Computed values

Crystal	Symmetry	System	Method	Remark	Result
amorphous Hf89Mg11 oxide	-	-	DFT-r2SCAN	a learned potential made the glass	static dielectric constant 20.131
TlP5	Pmc21	holes	r²SCAN+SOC	The undoped crystal's own electrons and holes change the coefficient by 10 μV/K or more up to 10¹⁸ per cm³ at 900 K, and the second set's often at heavier doping and lower temperature too. Those values hang on the gap, and on giving electrons and holes the same relaxation time. r2SCAN usually makes a gap too narrow. HSE06 gives these bands a gap of 1.67 eV	Seebeck coefficient at 900 K (doping 1e+18 per cm³) 744 μV/K; Seebeck coefficient at 900 K (doping 1e+19 per cm³) 571 μV/K; Seebeck coefficient at 900 K (doping 1e+20 per cm³) 373 μV/K; Seebeck coefficient at 900 K (doping 1e+21 per cm³) 180 μV/K
SnCdGd(10$\bar{1}$4)	No. 194	-	DFT-r2SCAN	-	surface energy 0.92 J/m²
La$_4$ON$_3$	No. 65	-	DFT-r2SCAN	-	shear modulus 70.5 GPa; Young's modulus 180 GPa; Poisson ratio 0.27; density 7.00 g/cm³; hydrostatic bulk modulus 133 GPa; universal anisotropy index 0.02
amorphous Si70B15La15 oxide	-	-	DFT-r2SCAN	a learned potential made the glass	static dielectric constant 6.305
Zn$_3$CdSe$_4$	No. 215	-	PBEsol, with the gap widened to HSE06's	-	electronic permittivity with the gap widened to HSE06's 6.3; static permittivity with the gap widened to HSE06's 9.8
Ni$_3$Sb$_2$Se$_2$	No. 12	-	DFT-r2SCAN	-	field gradient Vzz (Sb) 13.0 ×10²¹ V/m²; field gradient's asymmetry (Sb) 0.56; quadrupole coupling size (Sb) 171 MHz; highest NQR line (Sb) 48.6 MHz; field gradient Vzz (Se) 14.7 ×10²¹ V/m²; field gradient's asymmetry (Se) 0.62
C$_{12}$H$_{24}$CaCl$_2$N$_6$O$_7$	No. 5	-	r²SCAN+rVV10	-	highest phonon frequency 3691 cm-1; highest longitudinal phonon frequency at gamma 3691 cm-1; mean phonon frequency 1137 cm-1; Debye temperature of the mean phonon frequency 2181 K; widest phonon gap 970 cm-1; zero point energy 211.5 meV/atom
Co$_3$MnSe$_4$	No. 215	-	MACE-MPA-0 (machine-learned potential)	-	volume 19.1 Å³ per atom
KCu4AsS4	P21	Se on As's site, in the growth that favours it most	r²SCAN with HSE06 band edges	further charges may be stable	formation energy with Fermi level in mid gap 1.80 eV
Fe$_4$ZrY	No. 216	-	DFT-r2SCAN	-	nearest neighbours (Fe–Fe) 2.56 Å; nearest neighbours (Y–Fe) 3.00 Å; nearest neighbours (Zr–Fe) 3.00 Å
parakeldyshite (Na2ZrSi2O7)	P-1	(011) surface, ending in Na over O, from the bulk band edges	DFT-r2SCAN	-	surface ionization energy 6.38 eV